Simulation summary

Within r²SCAN, Hf<sub>4</sub>C<sub>2</sub>BiSe in #187 (remark: metallic, and in good metals electrons carry most of the heat) is found to have a Pugh's ductility index (B/G) of 1.82, a longitudinal wave speed c<sub>L</sub> of 4.56 km/s, a transverse elastic wave velocity v<sub>t</sub> of 2.57 km/s, a mean sound velocity v<sub>m</sub> of 2.86 km/s, a T<sub>D</sub> of 331 K and a lower limit of lattice thermal conductivity of 0.82 W/(m·K).